{"formula": "AlB2-type B2V", "measured": "heat capacity 46.98 J/(mol K) (298 K)", "xc": "r²SCAN, quasi-harmonic to first order, at constant pressure, with the electrons' part, if any", "heat capacity at constant pressure at 300 K by r2SCAN [J/(mol K)]": 46.2}
{"formula": "AlPSZn", "sg": "R3m", "xc": "r²SCAN+rVV10, quasi-harmonic to first order, at constant pressure, with the electrons' part, if any", "heat capacity at constant pressure at 300 K by r2SCAN [J/(mol K)]": 86.0}
{"formula": "MAX-phase CGaTa2", "xc": "r²SCAN, quasi-harmonic to first order, at constant pressure, with the electrons' part, if any", "heat capacity at constant pressure at 300 K by r2SCAN [J/(mol K)]": 85.2}
{"formula": "C3GaHf4", "sg": "P6_3/mmc", "xc": "r²SCAN, quasi-harmonic to first order, at constant pressure, with the electrons' part, if any", "heat capacity at constant pressure at 300 K by r2SCAN [J/(mol K)]": 162.4}
{"formula": "ordered Cd0.2Zn0.8Se", "sg": "I-4", "xc": "r²SCAN+rVV10, quasi-harmonic to first order, at constant pressure, with the electrons' part, if any", "heat capacity at constant pressure at 300 K by r2SCAN [J/(mol K)]": 47.6}
{"formula": "CaPd2Si", "sg": "Pnma", "xc": "r²SCAN, quasi-harmonic to first order, at constant pressure, with the electrons' part, if any", "heat capacity at constant pressure at 300 K by r2SCAN [J/(mol K)]": 96.4}
{"formula": "YMo(BO3)2", "sg": "R-3", "xc": "r²SCAN, quasi-harmonic to first order, at constant pressure, with the electrons' part, if any", "heat capacity at constant pressure at 300 K by r2SCAN [J/(mol K)]": 160}
{"formula": "BBeGaO4", "sg": "I2_12_12_1", "xc": "r²SCAN, quasi-harmonic to first order, at constant pressure, with the electrons' part, if any", "heat capacity at constant pressure at 300 K by r2SCAN [J/(mol K)]": 100.8}
{"formula": "AlLa3O6", "sg": "Cmc2_1", "xc": "r²SCAN, quasi-harmonic to first order, at constant pressure, with the electrons' part, if any", "heat capacity at constant pressure at 300 K by r2SCAN [J/(mol K)]": 203}
{"formula": "Al3Re4", "sg": "P4/nmm", "xc": "r²SCAN, quasi-harmonic to first order, at constant pressure, with the electrons' part, if any", "heat capacity at constant pressure at 300 K by r2SCAN [J/(mol K)]": 158.2}
{"formula": "InN2Y3", "sg": "P6_3/mmc", "xc": "r²SCAN, quasi-harmonic to first order, at constant pressure, with the electrons' part, if any", "heat capacity at constant pressure at 300 K by r2SCAN [J/(mol K)]": 135.0}
{"formula": "D03 Fe3Co", "sg": "Fm-3m", "xc": "r²SCAN, quasi-harmonic to first order, at constant pressure, with the electrons' part, if any", "heat capacity at constant pressure at 300 K by r2SCAN [J/(mol K)]": 92.4}
{"formula": "Magnéli phase O15V8", "xc": "r²SCAN, quasi-harmonic to first order, at constant pressure, with the electrons' part, if any", "heat capacity at constant pressure at 300 K by r2SCAN [J/(mol K)]": 451}
{"formula": "AlBeGaGeN4", "sg": "I-4", "xc": "r²SCAN, quasi-harmonic to first order, at constant pressure, with the electrons' part, if any", "heat capacity at constant pressure at 300 K by r2SCAN [J/(mol K)]": 124.8}
{"formula": "MgNiO2", "sg": "R-3m", "xc": "r²SCAN, quasi-harmonic to first order, at constant pressure, with the electrons' part, if any", "heat capacity at constant pressure at 300 K by r2SCAN [J/(mol K)]": 78.8}
{"formula": "MnCoZn2", "sg": "Immm", "xc": "r²SCAN, quasi-harmonic to first order, at constant pressure, with the electrons' part, if any", "heat capacity at constant pressure at 300 K by r2SCAN [J/(mol K)]": 96.4}
{"formula": "D019 WIr3", "sg": "P63/mmc", "xc": "r²SCAN, quasi-harmonic to first order, at constant pressure, with the electrons' part, if any", "heat capacity at constant pressure at 300 K by r2SCAN [J/(mol K)]": 97.6}
{"formula": "NiS2", "sg": "Fd-3m", "measured": "NiS2 (Pa-3): heat capacity 70.6 J/(mol K) (298 K)", "xc": "r²SCAN+rVV10, quasi-harmonic to first order, at constant pressure, with the electrons' part, if any", "heat capacity at constant pressure at 300 K by r2SCAN [J/(mol K)]": 65.7}
{"formula": "N4WY2", "sg": "Pnma", "xc": "r²SCAN, quasi-harmonic to first order, at constant pressure, with the electrons' part, if any", "heat capacity at constant pressure at 300 K by r2SCAN [J/(mol K)]": 132.3}
{"formula": "RbNa3Li12Si4O16", "sg": "I4/m", "xc": "r²SCAN, quasi-harmonic to first order, at constant pressure, with the electrons' part, if any", "heat capacity at constant pressure at 300 K by r2SCAN [J/(mol K)]": 648}
{"formula": "CuNb3O8", "sg": "P21/c", "xc": "r²SCAN, quasi-harmonic to first order, at constant pressure, with the electrons' part, if any", "heat capacity at constant pressure at 300 K by r2SCAN [J/(mol K)]": 234}
{"formula": "ZnO", "sg": "P63mc", "measured": "ZnO (zincite, P63mc): heat capacity 40.25 J/(mol K) (298 K)", "xc": "r²SCAN, quasi-harmonic to first order, at constant pressure, with the electrons' part, if any", "heat capacity at constant pressure at 300 K by r2SCAN [J/(mol K)]": 40.2}
{"formula": "Ni2SbTe", "sg": "P-6m2", "xc": "r²SCAN, quasi-harmonic to first order, at constant pressure, with the electrons' part, if any", "heat capacity at constant pressure at 300 K by r2SCAN [J/(mol K)]": 100.4}
{"formula": "BNi4Si", "sg": "Pnma", "xc": "r²SCAN, quasi-harmonic to first order, at constant pressure, with the electrons' part, if any", "heat capacity at constant pressure at 300 K by r2SCAN [J/(mol K)]": 133.2}